Compound & Symmetry & System & Method & Result \\
\hline
Sn$_{3}$(P$_{2}$O$_{7}$)$_{2}$ & P$\bar{1}$ & - & r²SCAN+rVV10 & energy above hull 47 meV/atom; cohesive energy 5.21 eV/atom; density 3.68 g/cm³; formation energy with spin-orbit coupling -2.132 eV/atom \\
Mg2AlO2(BO3) & Pbam & at 600 K & DFT (r2SCAN) & lattice thermal conductivity 9.3 W/(m K); isotopically pure lattice thermal conductivity 9.5 W/(m K); lattice thermal conductivity in 100 nm grains 7.9 W/(m K); lattice thermal diffusivity 2.3 mm²/s; isochoric heat capacity 4.00 MJ/(m³ K); heat capacity weighted anharmonic linewidth percent of frequency 2.4 \\
Cd7ZnSeTe7 & R3m & -1% biaxial strain in the (0001) plane & SG4 & calculated smallest direct gap 0.382 eV \\
Ag$_{6}$ClF$_{7}$ & R3 & - & DFT (r2SCAN) & gap slope with pressure -17.8 meV/GPa; calculated gap slope with log volume 0.98 eV; calculated least direct gap slope with log volume 1.14 eV; hydrostatic bulk modulus 55.4 GPa \\